Simulation summary

With r²SCAN, we obtain for Y2SiAs [Cmcm, orthorhombic] a worst-axis ρ_0λ of 55.6 ×10⁻¹⁶ Ω m². Calculations on Mn2RuIr6 [P-1] with r²SCAN yield a worst-axis ρ_0λ of 18.7 ×10⁻¹⁶ Ω m². Calculations on Ta3C2 [R-3m, rhombohedral] with r²SCAN yield a worst-axis ρ_0λ of 17.5 ×10⁻¹⁶ Ω m². Calculations on MgRuSn4 [I4/mcm, tetragonal] with r²SCAN yield a worst-axis ρ_0λ of 75.7 ×10⁻¹⁶ Ω m². Calculations on CaNi9Si3 [C2/m, monoclinic] with r²SCAN yield a worst-axis ρ_0λ of 18.0 ×10⁻¹⁶ Ω m². With r²SCAN, we obtain for HfPdAg [Cmcm, orthorhombic] a worst-axis ρ_0λ of 20.4 ×10⁻¹⁶ Ω m². Calculations on LiBaCu2P2 [P-3m1, trigonal] with r²SCAN yield a worst-axis ρ_0λ of 24.7 ×10⁻¹⁶ Ω m². With r²SCAN, we obtain for BaAuAl2 [Cmcm, orthorhombic] a worst-axis ρ_0λ of 27.7 ×10⁻¹⁶ Ω m². With r²SCAN, we obtain for Hf4NiIr3 [I4/mmm, tetragonal] a worst-axis ρ_0λ of 12.8 ×10⁻¹⁶ Ω m² and a charge-current spin polarization P_j of -14 %. Calculations on YIr2Al10 [Cmcm, orthorhombic] with r²SCAN yield a worst-axis ρ_0λ of 37.1 ×10⁻¹⁶ Ω m². With r²SCAN, we obtain for Ca2CoC4 [Ibam, orthorhombic] a worst-axis ρ_0λ of 543 ×10⁻¹⁶ Ω m². Calculations on VCrRhIr [Pmmm, orthorhombic] with r²SCAN yield a worst-axis ρ_0λ of 13.0 ×10⁻¹⁶ Ω m². With r2SCAN+rVV10, we obtain for SrRuP [P4/nmm, tetragonal] a worst-axis ρ_0λ of 39.6 ×10⁻¹⁶ Ω m². Calculations on Ag3Zn3Al [P63/m, hexagonal] with r²SCAN yield a worst-axis ρ_0λ of 11.3 ×10⁻¹⁶ Ω m². Calculations on ScAuAs2 [P4/nmm, tetragonal] with r²SCAN yield a worst-axis ρ_0λ of 39.6 ×10⁻¹⁶ Ω m². With r²SCAN, we obtain for TaPt4Zn3 [P4/mmm, tetragonal] a worst-axis ρ_0λ of 12.5 ×10⁻¹⁶ Ω m². With r²SCAN, we obtain for Ti8NbBi2 [C2/m, monoclinic] a worst-axis ρ_0λ of 141 ×10⁻¹⁶ Ω m². Calculations on Ti3Ni2Zn3 [P-62m, hexagonal] with r²SCAN yield a worst-axis ρ_0λ of 18.7 ×10⁻¹⁶ Ω m². With r²SCAN, we obtain for Ca3NiGa3 [C2/m, monoclinic] a worst-axis ρ_0λ of 57.2 ×10⁻¹⁶ Ω m². With r²SCAN, we obtain for MgNi5As2 [Immm, orthorhombic] a worst-axis ρ_0λ of 23.5 ×10⁻¹⁶ Ω m². Calculations on MgZr4Te8 [C2/m, monoclinic] with r2SCAN+rVV10 yield a worst-axis ρ_0λ of 215 ×10⁻¹⁶ Ω m². With r²SCAN, we obtain for Mg3AuAl3Ge2 [P-62m] a worst-axis ρ_0λ of 28.2 ×10⁻¹⁶ Ω m². With r²SCAN, we obtain for PaPSe [I4/mmm, tetragonal] a worst-axis ρ_0λ of 171 ×10⁻¹⁶ Ω m². Calculations on LaGe2 [Cmmm] with r²SCAN yield a worst-axis ρ_0λ of 21.4 ×10⁻¹⁶ Ω m².